* Na2CdNiF6 in P21/c: r2SCAN+U formation energy -2.63 eV/atom
* LiSbO3 in Pnna, electrons: r2SCAN + SOC Seebeck coefficient at 900 K (doping 1e+18 per cm³) -533 μV/K, Seebeck coefficient at 900 K (doping 1e+19 per cm³) -336 μV/K, Seebeck coefficient at 900 K (doping 1e+20 per cm³) -155 μV/K
* a-Ge36In5Se59: r2SCAN with HSE06's shift (remark: a learned potential made the glass; this method failed a lab check: Tauc gap, between like materials) calculated Tauc gap 1.324 eV
* trigonal NiLi2P2S6 in P312: r2SCAN meta-GGA hole mass (in the ab plane) 0.88 m_e
* hexagonal K-Pt compound KPt5 in P6/mmm: r2SCAN meta-GGA electrons per atom (filled shells, K 3p) 6.0, band centre from the Fermi level (filled shells, K 3p) -13.03 eV, electrons per atom (filled shells, Pt 5d) 8.9, band centre from the Fermi level (filled shells, Pt 5d) -2.90 eV
* rhombohedral AuSr2O2Br in R-3m: PET-OMAD-S (machine-learned potential) (remark: without LO-TO splitting) highest zone-center phonon frequency 581 cm-1
* CsNiCl3-type caesium cadmium bromide, conduction electrons: HSE06 + SOC highest power factor over relaxation time (300 K) 2.6 ×10¹⁰ W/(m K² s), highest power factor over relaxation time (600 K) 9.3 ×10¹⁰ W/(m K² s), highest power factor over relaxation time (900 K) 18 ×10¹⁰ W/(m K² s)
* monoclinic Al2Cu2Te3S in C2, Al monovacancy: HSE06 hybrid DFT (remark: further charges may be stable) transition level above valence band (-1/-2) 0.75 eV, transition level below conduction band (-1/-2) 1.31 eV, transition level above valence band (-2/-3) 1.24 eV, transition level below conduction band (-2/-3) 0.82 eV
* triclinic CoSb2S2O4F12 in P-1: r2SCAN+U+rVV10 shear modulus 8 GPa, Young's modulus 20 GPa
* SnSbSe2 in P21/m, -1.5% biaxial strain in the (001) plane, other dimensions held: r2SCAN meta-GGA mean distance to the nearest neighbour 2.653 Å, shortest distance from Sn to its first shell of neighbours 2.722 Å, longest distance from Sn to its first shell of neighbours 3.240 Å
* K3(O2)2Cl in Immm: HSE06 hybrid DFT calculated least direct gap 2.32 eV
* rhombohedral SnPbP4N8 in R3m, (10-14) slab: r2SCAN+rVV10 (remark: may be polar) surface energy 1.69 J/m2
* orthorhombic francium sodium phosphide FrNa2P in Pmmn: r2SCAN+rVV10 calculated band gap 0.43 eV
* Ti4CON2 in P2/m: r2SCAN meta-GGA permittivity at 633 nm (ε1) -8.1, permittivity at 633 nm (ε2) 9.3
* monoclinic rubidium copper iron chloride RbCuFe2Cl8 in C2/m: r2SCAN+U+rVV10 field gradient Vzz (Rb) -4.21 ×10²¹ V/m², field gradient's asymmetry (Rb) 0.44, quadrupole coupling size (Rb) 13.6 MHz, highest NQR line (Rb) 7.02 MHz, field gradient Vzz (Cu) 1.53 ×10²¹ V/m², field gradient's asymmetry (Cu) 0.47
* substitutional O on the As or P site at the In0.5Ga0.5As/InP(001) heterointerface, impurity sheet density 1.43×10¹⁴ cm⁻²: r2SCAN meta-GGA energy relative to the main interface site (in place of P, in the interior of InP) 0.03 eV, energy relative to the main interface site (in place of P, in the sixth atomic layer of InP) 0.02 eV, energy relative to the main interface site (in place of P, in the fourth atomic layer of InP) 0.02 eV, energy relative to the main interface site (in place of P, in the second atomic layer of InP) 0.00 eV, energy relative to the main interface site (in place of As, in the first atomic layer of In0.5Ga0.5As) 0.14 eV, energy relative to the main interface site (in place of As, in the interior of In0.5Ga0.5As) 0.25 eV
* Sr2HfZrO6 in Fm-3m: r2SCAN meta-GGA elastic constant (C11) 354 GPa, elastic constant (C12) 78.6 GPa, elastic constant (C44) 83.2 GPa
* Rb2TaBr4F2 in C2/m: HSE06 hybrid DFT sizes of the largest moments within atomic spheres (Ta) 0.34 μB
* rhombohedral Sc-Rh-Bi compound Sc3Rh4Bi in R-3m: r2SCAN meta-GGA interband ε2 (0.5 eV) 40, interband ε2 (0.75 eV) 41, interband ε2 (1 eV) 37, interband ε2 (1.25 eV) 32, interband ε2 (1.5 eV) 20, interband ε2 (2 eV) 16
* orthorhombic yttrium copper selenide Y2CuSe in Cmcm: r2SCAN with the coupling to phonons Sommerfeld coefficient γ in r2SCAN, with any correction for spin-orbit coupling 6.36 mJ/(mol K²)
* Cu2MgGeSe4 in I-4, (121) surface: r2SCAN+rVV10 surface energy 0.62 J/m2
* Y6BiAs3P2 in C2/m: r2SCAN+rVV10 elastic constant (C11) 181 GPa, elastic constant (C12) 28.5 GPa, elastic constant (C13) 32.0 GPa, elastic constant (C22) 148 GPa, elastic constant (C23) 65.6 GPa, elastic constant (C33) 146 GPa
* cubic strontium copper fluoride SrCu4F12 in Im-3: r2SCAN meta-GGA mean interband ε2 from 800 to 2500 nm 0.84
* C5H3AgBrNO3S in C2/c: r2SCAN+rVV10 mean electron effective mass 2.70 m_e